At the DFT-HSE06 level, a film with its surfaces parallel to the (110) planes of Al2NiPt (~8 Å thick, outermost Al replaced by Ti) shows a WF of 4.14 eV.
At the DFT-r2SCAN level, a (101) slab of PtScGe in Pnma (top layer Sc2PtGe, then Pt) shows a WF of 3.68 eV.
At the DFT-PBEsol level, a (001) slab of VO2(R) (7.0 Å thick film) shows a WF of 4.70 eV. When VO2 (P21/c) is measured, the work function is 4.81 eV.
According to DFT-r2SCAN, a (001) slab of RhCrTi2 in P4/mmm (top layer Ti, then Cr) has a WF of 3.65 eV.
At the DFT-r2SCAN level, a (11-1) slab of PtPdSi2 in P21/m shows a WF of 4.85 eV.
According to r2SCAN+rVV10, the (001) surface of Nb2S in P4/nmm (ending in S over Nb) has a WF of 4.17 eV.
At the DFT-r2SCAN level, the (100) surface of CoGa3 in P42/mnm (ending in half a plane of Ga over CoGa2) shows a WF of 4.34 eV.
At the DFT-r2SCAN level, a (111) slab of PtLaSi2 in Cmcm shows a WF of 3.97 eV.
According to DFT-r2SCAN, the (10-12) surface of DyPt4In4 in P63/mmc has a WF of 3.78 eV.
At the DFT-r2SCAN level, a (112) slab of GaPd2CeSi in P4/nmm shows a WF of 3.79 eV.
At the DFT-r2SCAN level, a (113) slab of Rh8Sr3B6 in Fmmm shows a WF of 3.01 eV.
According to DFT-r2SCAN, a (110) slab of AlTiAu2 in Fm-3m has a WF of 4.62 eV.
At the DFT-r2SCAN level, the (001) surface of ε-Cu3Sn in Pmmn (ending in Sn over Cu) shows a WF of 4.57 eV.
At the DFT-PBEsol level, a film with its surfaces parallel to the (100) planes of BiInS2 (thickness ≈ 12 Å, indices referred to the ordered cell, Se substituted for the outermost S) (remark: doubtful) shows a WF of 4.51 eV.
At the DFT-r2SCAN level, a (110) slab of Cr4NiCuSe8 in F-43m (top layer half a layer of Cr2Se4, then CuNiCr2Se4) shows a WF of 5.38 eV.
According to r2SCAN+SOC, a film with its surfaces parallel to the (0001) planes of Al4Ir2Mn (thickness ≈ 13 Å, indices referred to the ordered cell, Ga substituted for the outermost Al) has a WF of 4.49 eV.